Calculated properties

HSE06+D3 gives monoclinic SeBr3 (Cm) (at 2 gigapascals) a longest distance from Br to its first shell of neighbours of 2.698 Å and a change in volume of -16.21 %.